Cu2CdBaP2 (P-3m1)
functional: PET-OMat-S (machine-learned potential)
volume: 19.8 Å³ per atom

Li4SSe (P4/mmm)
functional: DFT-LDA
remark: without LO-TO splitting
top optical phonon: 498 cm⁻¹

Sc3Br7Cl (Cm)
functional: r2SCAN+rVV10
net moment: 0.09 μB per atom

Ca3P2 (Ia-3)
functional: HSE06 hybrid DFT
calculated band gap: 2.59 eV

Ni2Lu Laves phase
functional: r2SCAN meta-GGA
bulk modulus: 144 GPa

Zr2Y3N4 (P-3m1), substitutional Sn impurity at the Zr site (Sn_Zr), 1 of 8 replaced
functional: MS-PBEl
density of states within about 0.4 eV of the Fermi level: 0.388 states/eV per atom

Ag2GeO3 (P212121)
functional: r2SCAN meta-GGA
highest phonon frequency: 815 cm-1
highest longitudinal phonon frequency at gamma: 815 cm-1
mean phonon frequency: 298 cm-1
Debye temperature of the mean phonon frequency: 572 K
widest phonon gap: 158 cm-1
zero point energy: 55.5 meV/atom

InZn2Y (Pmma)
functional: r2SCAN meta-GGA
mean Bader charge (Y): 1.53 e
mean Bader charge (Zn): -0.37 e
mean Bader charge (In): -0.78 e

TaN(11-20) (P-62m) deposited on cubic CaSe(100)
functional: r2SCAN+rVV10
shortest distance across: 2.84 Å

Au2Mo3Ti3 (R32)
functional: PET-MAD-S 1.6 (machine-learned potential)
lowest optical phonon at the zone centre (negative if imaginary): 83.60 cm⁻¹

VRbP2S7 (C2), at 600 kelvin
functional: r2SCAN+rVV10
lattice thermal conductivity within one 100 nm grain (a): 0.83 W/(m K)
lattice thermal conductivity within one 100 nm grain (b): 0.48 W/(m K)
lattice thermal conductivity within one 100 nm grain (c): 0.28 W/(m K)

DyNaS2 (R-3m), p-type conduction
functional: HSE06 hybrid DFT
highest power factor over relaxation time (300 K): 19 ×10¹⁰ W/(m K² s)
highest power factor over relaxation time (600 K): 46 ×10¹⁰ W/(m K² s)
highest power factor over relaxation time (900 K): 70 ×10¹⁰ W/(m K² s)

Sn4Ag2Ca3 (C2/m)
functional: r2SCAN meta-GGA
plasma frequency: 3.62 eV
rms Fermi velocity: 6.03 ×10⁵ m/s
resistivity times mean free path: 23.7 ×10⁻¹⁶ Ω m²
lowest plasma frequency: 2.19 eV
highest plasma frequency: 4.38 eV
resistivity times mean free path along best axis: 17.6 ×10⁻¹⁶ Ω m²

Te2O3F2 (P-1)
functional: r2SCAN+rVV10
vibrational free energy (50 K): 58 meV/atom
vibrational free energy (100 K): 56 meV/atom
vibrational free energy (200 K): 44 meV/atom
vibrational free energy (298 K): 23 meV/atom
vibrational free energy (600 K): -77 meV/atom
vibrational free energy (1000 K): -266 meV/atom

Pb3HgZr5 (P63/mcm)
functional: r2SCAN meta-GGA
net moment: 0.00 μB per atom

Re3Ba5O15Cl (P63cm)
functional: r2SCAN meta-GGA
vibrational free energy (50 K): 60 meV/atom
vibrational free energy (100 K): 56 meV/atom
vibrational free energy (200 K): 41 meV/atom
vibrational free energy (298 K): 18 meV/atom
vibrational free energy (600 K): -91 meV/atom
vibrational free energy (1000 K): -291 meV/atom

Mo(110) on a TiO2-terminated SrTiO3(001) substrate
functional: r2SCAN+rVV10 with HSE06 band edges
electron barrier: 0.176 eV

GaS (Pnnm)
functional: DFT (PBEsol)
lowest optical phonon at the zone centre (negative if imaginary): 62.37 cm⁻¹
mean electronic relative permittivity: 7.399
long-wavelength refractive index (mean over directions): 2.720
experiment: GaS (P63/mmc): refractive index 2.715 (at 633 nm); GaS (hexagonal, P63/mmc): electronic permittivity 6.7 (in the basal plane)

Co3Tl2Cl8 (C2/m)
functional: r2SCAN+U+rVV10
sizes of spin moments (with spin-orbit coupling, Co): 2.67 μB

VNa2KSe4 (I-42m)
functional: HSE06 hybrid DFT
volume: 29.9 Å³ per atom

Rb2Cu2TiS4 (P42/mcm), Er on Cu's site
functional: DD-RSH-CAM
remark: 4f levels left out
transition level above valence band (+2/0): 1.50 eV
transition level below conduction band (+2/0): 2.09 eV

GaAl31N32 (P-43m)
functional: r2SCAN meta-GGA
volume: 10.5 Å³ per atom

La2YRhPd2Sn3 (Amm2)
functional: r2SCAN meta-GGA
unscreened plasma energy of free electrons: 2.78 eV
least unscreened plasma energy over polarisations: 2.36 eV
lowest plasmon: 13.30 eV
sunlight absorbed by an opaque piece: 50 %
daylight through a 10 nm film: 25 %
width of hyperbolic range: 0.00 eV

Ni15Zn4Al (P4/mmm)
functional: r2SCAN + spin-orbit coupling
magnetic anisotropy constant: -0.061 MJ/m³
magnetic anisotropy energy: -0.0056 meV per magnetic atom
spin magnetisation: 0.35 T